DFT results

NiWO4 in C2/m | r2SCAN+U | rms vibrational amplitude of Ni in the a direction at 298 K 0.067 Å | √⟨u_b²⟩ of Ni at 298 K 0.069 Å | √⟨u_c²⟩ of Ni at 298 K 0.066 Å | rms vibrational amplitude of W in the a direction at 298 K 0.061 Å | √⟨u_b²⟩ of W at 298 K 0.060 Å | √⟨u_c²⟩ of W at 298 K 0.058 Å
Mg3CoCl8 in R-3m | r2SCAN+U+rVV10 | √⟨u_c²⟩ of Mg at 298 K 0.149 Å | rms displacement of Mg perpendicular to c at 298 K 0.109 Å | √⟨u_c²⟩ of Co at 298 K 0.147 Å | rms displacement of Co perpendicular to c at 298 K 0.105 Å | √⟨u_c²⟩ of Cl at 298 K 0.128 Å | rms displacement of Cl perpendicular to c at 298 K 0.116 Å